Calculations on YHfNi2As2 (space group P63/mmc) with r2SCAN meta-GGA yield a formation energy relative to the convex hull of 0.0 meV per atom, a crystal binding energy relative to isolated atoms of 5.35 eV atom⁻¹, a DOS(E_F) of 0.39 per eV per atom, an unenhanced Sommerfeld coefficient γ of 5.46 mJ/(mol K²), a crystallographic density D_x of 8.78 g/cm³ and a SOC-corrected formation energy of -1.093 eV atom⁻¹.

With r2SCAN meta-GGA, we obtain for AgZnAl2 (space group P4mm) a formation energy relative to the convex hull of 45 meV per atom, a crystal binding energy relative to isolated atoms of 2.87 eV atom⁻¹, a DOS(E_F) of 0.35 per eV per atom, an unenhanced Sommerfeld coefficient γ of 3.28 mJ/(mol K²) and a crystallographic density D_x of 5.94 g/cm³.

Calculations on Ti4PbSb (space group P-6m2) with PBEsol+DMFT yield a Sommerfeld parameter γ of 28.458 mJ/(mol K²).

Calculations on In1 Zn16 Zr2 (space group R3m) with r2SCAN meta-GGA yield a formation energy relative to the convex hull of 27 meV per atom, a crystal binding energy relative to isolated atoms of 2.13 eV atom⁻¹, a DOS(E_F) of 0.22 per eV per atom, an unenhanced Sommerfeld coefficient γ of 9.9 mJ/(mol K²) and a crystallographic density D_x of 7.74 g/cm³.

Calculations on Cu7 La2 Rh3 (space group P2/m) with r2SCAN meta-GGA yield a formation energy relative to the convex hull of 2 meV per atom, a crystal binding energy relative to isolated atoms of 4.62 eV atom⁻¹, a DOS(E_F) of 0.39 per eV per atom, an unenhanced Sommerfeld coefficient γ of 10.9 mJ/(mol K²) and a crystallographic density D_x of 9.01 g/cm³.

With r2SCAN meta-GGA, we obtain for Ho2 In1 Pd2 (space group P4/mbm) a formation energy relative to the convex hull of 0.0 meV per atom, a DOS(E_F) of 0.49 per eV per atom, an unenhanced Sommerfeld coefficient γ of 5.75 mJ/(mol K²) and a crystallographic density D_x of 10.18 g/cm³.

With r2SCAN meta-GGA, we obtain for Au12 Ga1 Mg3 (space group P4/mmm) a formation energy relative to the convex hull of 43 meV per atom, a crystal binding energy relative to isolated atoms of 3.36 eV atom⁻¹, a DOS(E_F) of 0.30 per eV per atom, an unenhanced Sommerfeld coefficient γ of 11.4 mJ/(mol K²), a crystallographic density D_x of 15.05 g/cm³ and a SOC-corrected formation energy of -0.304 eV atom⁻¹.

Calculations on B2 N2 Ni1 Y2 Zn1 (space group P-4m2) with PBEsol+DMFT yield a Sommerfeld parameter γ of 7.120 mJ/(mol K²).

Calculations on K1 Li1 Se3 Th1 (space group Cmcm) with r2SCAN+rVV10 yield a 50 K vibrational entropy of 34.2 J/(mol K), a 100 K vibrational entropy of 91.2 J/(mol K), a 200 K vibrational entropy of 173.4 J/(mol K), a 298 K vibrational entropy of 227.4 J/(mol K), a 600 K vibrational entropy of 328.8 J/(mol K) and a 1000 K vibrational entropy of 404.4 J/(mol K).

With r2SCAN+rVV10, we obtain for amorphous Si19.4Al12.7La5.2O56.4N6.3 (remark: a learned potential made the glass) a lattice vibrational entropy at 300 K of 1.82 k_B per atom and a zero point energy E_ZP of 94.2 meV per atom.

In the lab, B1 C1 Mo2 (Cmcm) shows a Sommerfeld coefficient of 8.48 mJ/(mol K²) (complex orthorhombic, nominal composition). With r2SCAN meta-GGA, we obtain for B1 C1 Mo2 (space group Cmcm) a superconducting energy gap of 1.5 meV, a relative variation of the superconducting energy gap Δ of 160 %, a London length λ_L of 57 nm, a coherence length in the superconducting state of 36 nm, a phonon-enhanced Sommerfeld coefficient of 6.7 mJ/(K² mol of formula units) and a D(E_F) including both spins of 0.36 per eV per atom.

With r2SCAN meta-GGA, we obtain for In2 La1 Pd1 (space group Cmcm) a Cv (T = 50 K) of 52.4 J/(mol K), a Cv (T = 100 K) of 82.8 J/(mol K), a Cv (T = 200 K) of 95.2 J/(mol K), a Cv (T = 298 K) of 97.6 J/(mol K), a Cv (T = 600 K) of 99.2 J/(mol K) and a Cv (T = 1000 K) of 99.6 J/(mol K).

Calculations on Fe1 La2 Li1 O6 (space group R-3) with r2SCAN+U yield a 50 K vibrational entropy of 15 J/(mol K), a 100 K vibrational entropy of 54 J/(mol K), a 200 K vibrational entropy of 136 J/(mol K), a 298 K vibrational entropy of 207 J/(mol K), a 600 K vibrational entropy of 359 J/(mol K) and a 1000 K vibrational entropy of 481 J/(mol K).

With r2SCAN meta-GGA, we obtain for Hf1 Sc2 Zn6 (space group P6/mmm) a formation energy relative to the convex hull of 6 meV per atom, a crystal binding energy relative to isolated atoms of 2.94 eV atom⁻¹, a DOS(E_F) of 0.54 per eV per atom, an unenhanced Sommerfeld coefficient γ of 11.52 mJ/(mol K²), a crystallographic density D_x of 7.23 g/cm³ and a SOC-corrected formation energy of -0.361 eV atom⁻¹.

With r2SCAN meta-GGA, we obtain for Fe1 Hf3 N1 (space group Cmcm) a formation energy relative to the convex hull of 32 meV per atom, a crystal binding energy relative to isolated atoms of 6.58 eV atom⁻¹, a DOS(E_F) of 0.57 per eV per atom, an unenhanced Sommerfeld coefficient γ of 6.65 mJ/(mol K²), a crystallographic density D_x of 12.88 g/cm³ and a SOC-corrected formation energy of -0.878 eV atom⁻¹.

With DFT (PBEsol), we obtain for Al6 As4 P1 Sb1 (space group Pmm2) a lowest zone-centre optic mode frequency (negative when imaginary) of 53.21 cm⁻¹, an α_V/3 (300 K) of 2.933 10⁻⁶/K, an overall Grueneisen parameter (T = 300 K) of 0.400, a heat capacity at 300 K under constant pressure of 264.1 J/(mol K) and an entropy at 298.15 K of 342.0 J/(mol K).

With r2SCAN meta-GGA, we obtain for Ir2 La1 Zr2 (space group I4/mmm) a formation energy relative to the convex hull of 0.0 meV per atom, a crystal binding energy relative to isolated atoms of 6.77 eV atom⁻¹, a DOS(E_F) of 0.68 per eV per atom, an unenhanced Sommerfeld coefficient γ of 8.00 mJ/(mol K²), a crystallographic density D_x of 10.26 g/cm³ and a SOC-corrected formation energy of -0.856 eV atom⁻¹.

With r2SCAN, harmonic, at constant volume, we obtain for FeSi-type RuGe (element: Ge) a C_v (r2SCAN, harmonic, T = 298 K) of 46.0 J/(mol K).

With r2SCAN meta-GGA, we obtain for Ge2 Ir1 Mn1 Sr1 (space group I-4m2) a formation energy relative to the convex hull of 26 meV per atom, a crystal binding energy relative to isolated atoms of 4.58 eV atom⁻¹, a DOS(E_F) of 0.36 per eV per atom, an unenhanced Sommerfeld coefficient γ of 4.20 mJ/(mol K²), a crystallographic density D_x of 8.31 g/cm³ and a SOC-corrected formation energy of -0.591 eV atom⁻¹.

Calculations on Ni6Al2B (space group Fm-3m) with r2SCAN, quasi-harmonic to first order, at constant pressure, with the electrons' part, if any yield a C_p(300 K) from r2SCAN of 198.0 J/(mol K).

With r2SCAN+rVV10, we obtain for Ag1 Ba1 Se3 Te1 (space group P2_1/m) a formation energy relative to the convex hull of 111 meV per atom, a crystal binding energy relative to isolated atoms of 3.44 eV atom⁻¹, a DOS(E_F) of 0.20 per eV per atom, an unenhanced Sommerfeld coefficient γ of 2.82 mJ/(mol K²), a crystallographic density D_x of 6.05 g/cm³ and a SOC-corrected formation energy of -0.768 eV atom⁻¹.

With PBEsol+DMFT, we obtain for Au2 Ni2 Sb1 Sn1 (space group I4mm) a Sommerfeld parameter γ of 11.544 mJ/(mol K²).

With r2SCAN meta-GGA, we obtain for Ba2 Ga1 O6 Pt1 (space group R-3m) a formation energy relative to the convex hull of 40 meV per atom, a crystal binding energy relative to isolated atoms of 4.96 eV atom⁻¹, a DOS(E_F) of 0.40 per eV per atom, an unenhanced Sommerfeld coefficient γ of 9.5 mJ/(mol K²), a crystallographic density D_x of 7.75 g/cm³ and a SOC-corrected formation energy of -2.020 eV atom⁻¹.

With r2SCAN meta-GGA, we obtain for Ni1 S6 Zr3 (space group P-31c) a formation energy relative to the convex hull of 61 meV per atom, a crystal binding energy relative to isolated atoms of 5.52 eV atom⁻¹, a DOS(E_F) of 0.34 per eV per atom, an unenhanced Sommerfeld coefficient γ of 8.1 mJ/(mol K²) and a crystallographic density D_x of 4.42 g/cm³.